Calculated properties

B4P2AsSb in Pmm2, orthorhombic was studied in DFT (PBEsol), where its conventional cell volume (8 atoms) equals 107.9 Å³.
Sc2Ag2C in R-3m, rhombohedral was studied in PET-OMAD-S (machine-learned potential), where its unit cell volume (hexagonal axes) equals 251.1 Å³ and its number of formula units Z equals 3.
Al2NP in P3m1, trigonal was studied in DFT (PBE), where its cell volume V (4 atoms) equals 61.00 Å³.
ordered Cd0.75Hg0.25S0.75Te0.25 in Pmm2, orthorhombic was studied in DFT-LDA, where its unit cell volume (8 atoms) equals 210.5 Å³ and its volume per atom equals 26.31 Å³.
Pd2CuIn in P4/mmm was studied in vdW-DF3-opt2, where its unit-cell volume equals 61.03 Å³ and its number of atoms in the cell equals 4.
Li9BiSb2 in Immm was studied in r2SCAN meta-GGA, where its volume of the unit cell equals 430.5 Å³, its number of atoms in the cell equals 24 and its volume per atom equals 17.94 Å³.
ordered Cd0.2Hg0.8S0.8Se0.2 in R3m, rhombohedral was studied in Stillinger-Weber (force field), where its volume of the unit cell (hexagonal axes, 30 atoms) equals 768.3 Å³.
cubic silicon diarsenide was studied in revPBE, where its volume of the unit cell (Z = 4) equals 230.6 Å³ and its volume per atom equals 19.22 Å³.
LaRuPtSi2 in I-4m2, tetragonal was studied in r2SCAN meta-GGA, where its conventional cell volume equals 178.5 Å³, its number of formula units Z equals 2 and its volume per atom equals 17.85 Å³.
Within HSE06 hybrid DFT, TaP in Fm-3m is found to have a unit cell volume (8 atoms) of 126.3 Å³.
Ti4In3 in P6/mmm, hexagonal was studied in HSE06 hybrid DFT, where its unit cell volume (Z = 1) equals 132.1 Å³.
Hg2ZnTe3 in P-3m1, trigonal was studied in PBEsol+D3(BJ), where its unit cell volume equals 147.2 Å³ and its number of formula units Z equals 1.